- monoclinic U2HfS6 (C2/m): r2SCAN+rVV10 calculated electronic band gap of a single layer 0.00 eV, calculated monolayer band gap in one spin channel 2.58 eV
- orthorhombic PdGeS3 (Cmc21): HSE calculated electronic band gap of a single layer 1.86 eV
- Ba6PdAs2 (C2/m): r2SCAN+rVV10 calculated electronic band gap of a single layer 0.00 eV
- monoclinic Bi4Te3Se3 (Cm): r2SCAN+rVV10 calculated electronic band gap of a single layer 1.12 eV, calculated Eg,dir (monolayer) 1.43 eV, calculated monolayer bandgap with SOC 0.43 eV
- trigonal Ti2Se3S (P-3m1): r2SCAN+rVV10 calculated electronic band gap of a single layer 0.00 eV
- Gd2SiCl2 (P-3m1): HSE calculated electronic band gap of a single layer 0.40 eV
- trigonal SiS2 (P-3m1): HSE calculated electronic band gap of a single layer 2.28 eV
- monoclinic CaSeO3 (P21/c): r2SCAN+rVV10 calculated electronic band gap of a single layer 5.09 eV, calculated Eg,dir (monolayer) 5.12 eV